1. ScSbSe3 [R3m, No. 160]: vdW-DF3-opt2 net magnetic moment 0.00 μB/formula unit
2. Ba4Sc2Si2O11 [R-3m]: HSE06 hybrid DFT magnetic moment 0.00 μB/formula unit
3. SrCa2GeS4 [Cm, No. 8]: r2SCAN meta-GGA net magnetic moment 0.00 μB per formula unit
4. NaLi5Ba3Fe3Al3As8P [Pmmn]: GGA-PBEsol total spin moment 0.00 μB per formula unit
5. Nb2MoSi2 [C2/m, No. 12]: r2SCAN meta-GGA total spin moment 0.00 μB per formula unit
6. MnCoNi2 [P4/mmm]: GGA-PBEsol magnetic moment per formula unit 4.46 μB
7. TiNiCo4 [F-43m, No. 216]: DFT-LDA (remark: another spin order may be lower) magnetic moment 4.95 μB/formula unit
8. RaGaH3 [R3m, No. 160]: r2SCAN meta-GGA total magnetic moment 0.00 μB/formula unit
9. TiNb7Si8O32 [I-42m, No. 121]: r2SCAN meta-GGA (remark: the magnetic order is undecided) net moment 7.00 μB/formula unit
10. NaSrFeH6 [F-43m, No. 216]: r2SCAN meta-GGA magnetic moment 0.00 μB/formula unit
11. LiHgAlF6 [P-31c, No. 163]: r2SCAN meta-GGA total magnetic moment 0.00 μB per formula unit
12. Bi2AsS2 [C2/m]: rev-vdW-DF2 total spin moment per formula unit 0.00 μB